Calculated properties

half-Heusler lithium zinc phosphide; DFT (LDA); cell volume V (Z = 4) 175.3 Å³
HfNbC2 (space group P-6m2); DFT-r2SCAN; volume of the unit cell (4 atoms) 49.19 Å³
ScLa2Ga3 (space group P4/mmm, tetragonal); PET-OMat-S (machine-learned potential); cell volume (6 atoms) 144.4 Å³
NpMoO4(OH)2 (space group P-1, triclinic); r²SCAN+U; unit-cell volume 113.1 Å³; number of formula units Z 1
In6Se5 (space group C2/m); PET-MAD-S 1.6 (machine-learned potential); conventional cell volume (Z = 2) 580.5 Å³; volume per atom 26.39 Å³
In3SiSn4 (space group Cmmm, orthorhombic); DFT-PBEsol; unit cell volume 398.3 Å³; number of formula units Z 2
CaZn5As4 (space group P-3m1, trigonal); DFT-r2SCAN; unit-cell volume 196.3 Å³; number of formula units Z 1; volume per atom 19.63 Å³
Al5PSb4 (space group Imm2, orthorhombic); PET-OMat-S (machine-learned potential); cell volume V 560.9 Å³; number of atoms in the cell 20; volume per atom 28.04 Å³
Mn3Cr3Se8 (space group R-3m, rhombohedral); r²SCAN+rVV10; unit cell volume (hexagonal axes) 905.1 Å³; number of formula units Z 3
PbCd3S4 (space group Cm); DFT-PBEsol; conventional cell volume 402.5 Å³; number of atoms in the cell 16; volume per atom 25.15 Å³
sodium diselenide (space group P-1, triclinic); PET-OMat-S+D3(BJ) (machine-learned potential); unit-cell volume (4 atoms) 104.9 Å³
AgHoO2 (space group R-3m, rhombohedral); DFT-r2SCAN (remark: not the ground state); volume of the conventional unit cell (hexagonal axes, 12 atoms) 169.9 Å³; volume per atom 14.16 Å³
ScPt2Ge (space group P63/mmc, hexagonal); DFT-r2SCAN; unit cell volume 136.2 Å³; number of atoms in the cell 8
NaSi3Ge3 (space group Cmc21, orthorhombic); DFT-r2SCAN; volume of the conventional unit cell 569.2 Å³; number of atoms in the cell 28
Nb3W (space group Immm, orthorhombic); PET-OMat-S (machine-learned potential); cell volume V 141.5 Å³; number of formula units Z 2
SrThN2 (space group R-3m, rhombohedral); r²SCANh; cell volume (hexagonal axes) 218.6 Å³; number of atoms in the cell 12